- LaTiGe in I4/mmm: r2SCAN average net Bader charge per La atom 1.18 e, average net Bader charge per Ti atom 0.78 e, average net Bader charge per Ge atom -1.96 e
- cubic Rb2NaMoCl6 in Fm-3m: r²SCAN with spin–orbit coupling mL(Mo) with spins along the c direction -0.056 μ_B, orbital moment per Mo atom (M ∥ a) -0.055 μ_B
- LiFe2F6 in P42nm: r²SCAN+U n-type DOS effective mass 43 m_e, electron effective density of states (Nc) at 300 K 7e+21 cm^-3, gap to the next-higher conduction band in the same spin channel 0.04 eV, density of states effective mass of holes 30 m_e, valence-band effective DOS at 300 K 4e+21 cm^-3, energy separation to the next valence band of the same spin 1.85 eV
- orthorhombic Ca3PdN in Pmma: r2SCAN density of states at the Fermi energy 0.29 per eV per atom
- cubic Sr6SnO8 in Fm-3m, F_O center, Wyckoff site 24e at 0.21, 0, 0, growth conditions giving the lowest defect formation energy: r²SCAN with HSE06 band edges defect formation energy at the valence band maximum (q = +1) -2.44 eV, defect formation energy at the valence band maximum (q = -1) 4.85 eV
- cubic V6PtSi in Pm-3: r2SCAN bare Drude plasma energy 2.76 eV, first (lowest) plasmon energy 17.75 eV, plasmonic FOM (−Re ε/Im ε) at 633 nm 0.38, solar absorptance at zero transmittance 34 %, visible transmittance T_vis at a film thickness of 10 nm 13 %, avg. Im ε_inter for λ from 800 to 2500 nm 55
- rhombohedral KLiTlSb in R3m, with the lattice vectors of RbLiTlSb: r2SCAN ⟨dNN⟩ 3.108 Å, mean distance d_avg of the 11 nearest atoms from the K site 3.877 Å
- P63/mmc Nb4AlC3(0001) on P63cm GdInO3(11-20): r²SCAN+rVV10 (remark: this method failed a lab check: work of separation) separation work 2.53 J/m^2